| formula | space group | theory | long-wavelength refractive index | optical dielectric constant | 589 nm refractive index | Δn (long-wavelength limit) | birefringence at a wavelength of 589 nm | direct-transition absorption onset at α = 1 × 10⁴ cm⁻¹ [eV] |
|---|---|---|---|---|---|---|---|---|
| CuAs2 | P2_1/c, monoclinic | r2SCAN shifted to the HSE06 gap | 4.16 | 17.3 | 5.12 | 0.443 | 0.862 | 1.23 |